Computed values

PtSeS [P21/m, no. 11] | r2SCAN+rVV10 | mean Bader basin volume (Pt): 16.9 Å³ | mean Bader basin volume (Se): 22.5 Å³ | mean Bader basin volume (S): 20.9 Å³